Computed values

r²SCAN+rVV10 predicts that C7H9CuNO7P2 (space group P-1, no. 2) has a Pugh ratio (K/G) of 1.92, a P-wave velocity VP of 4.84 km s⁻¹, a transverse sound velocity of 2.68 km s⁻¹, an average elastic wave velocity vm of 2.99 km s⁻¹, a θD of 428 K and a theoretical minimum κL of 1.3 W/m-K.
r2SCAN gives AlPd3La4 (space group Pmm2, no. 25) (remark: metallic, and in good metals electrons carry most of the heat) a Pugh ratio (K/G) of 3.96, a P-wave velocity VP of 3.35 km s⁻¹, a transverse sound velocity of 1.46 km s⁻¹, an average elastic wave velocity vm of 1.65 km s⁻¹, a θD of 164 K and a theoretical minimum κL of 0.39 W/m-K.
r2SCAN gives Y6C2PTe3 (space group C2/m, no. 12) (remark: metallic, and in good metals electrons carry most of the heat) a Pugh ratio (K/G) of 1.48, a P-wave velocity VP of 5.33 km s⁻¹, a transverse sound velocity of 3.18 km s⁻¹, an average elastic wave velocity vm of 3.52 km s⁻¹, a θD of 365 K and a theoretical minimum κL of 0.79 W/m-K.
r2SCAN predicts that InAg3Y4 (space group R-3m, no. 166) (remark: metallic, and in good metals electrons carry most of the heat) has a Pugh ratio (K/G) of 2.68, a P-wave velocity VP of 3.93 km s⁻¹, a transverse sound velocity of 1.96 km s⁻¹, an average elastic wave velocity vm of 2.20 km s⁻¹, a θD of 226 K and a theoretical minimum κL of 0.52 W/m-K.
r²SCAN+rVV10 gives Ba6P3O (space group Cmc21) (remark: metallic, and in good metals electrons carry most of the heat) a Pugh ratio (K/G) of 2.86, a P-wave velocity VP of 3.19 km s⁻¹, a transverse sound velocity of 1.56 km s⁻¹, an average elastic wave velocity vm of 1.75 km s⁻¹, a θD of 157 K and a theoretical minimum κL of 0.32 W/m-K.
r2SCAN predicts that LuCo2Ge2 (space group I4/mmm) (remark: metallic, and in good metals electrons carry most of the heat) has a Pugh ratio (K/G) of 1.47, a P-wave velocity VP of 4.85 km s⁻¹, a transverse sound velocity of 2.90 km s⁻¹, an average elastic wave velocity vm of 3.21 km s⁻¹, a θD of 386 K and a theoretical minimum κL of 0.97 W/m-K.
r2SCAN predicts that IrNb2Ti (space group Ama2, no. 40) (remark: metallic, and in good metals electrons carry most of the heat) has a Pugh ratio (K/G) of 2.32, a P-wave velocity VP of 5.66 km s⁻¹, a transverse sound velocity of 2.96 km s⁻¹, an average elastic wave velocity vm of 3.31 km s⁻¹, a θD of 387 K and a theoretical minimum κL of 0.99 W/m-K.
r2SCAN gives SnIn6Ba2 (space group P-3m1, no. 164) (remark: metallic, and in good metals electrons carry most of the heat) a Pugh ratio (K/G) of 2.01, a P-wave velocity VP of 3.11 km s⁻¹, a transverse sound velocity of 1.70 km s⁻¹, an average elastic wave velocity vm of 1.90 km s⁻¹, a θD of 182 K and a theoretical minimum κL of 0.37 W/m-K.